First-principles data

## orthorhombic Ta3NiB3 (tantalum nickel boride) (Cmcm, orthorhombic)
r2SCAN+DMFT at 600 K with a fixed double counting results
share of the density of states projected onto magnetic ions at the poorer gap edge in dynamical mean-field theory (0 if there is no gap or a wide band sets it): 0.00 %

## orthorhombic V6W5Ir intermetallic (Immm, orthorhombic)
PBEsol+DMFT at 600 K with a fixed double counting results
share of the density of states projected onto magnetic ions at the poorer gap edge in dynamical mean-field theory (0 if there is no gap or a wide band sets it): 0.00 %